[r2SCAN meta-GGA] LaYbSe3 (Cmcm) (remark: doubtful: two programs disagree under PBEsol): unit cell volume = 536.8 Å³, number of atoms in the cell = 20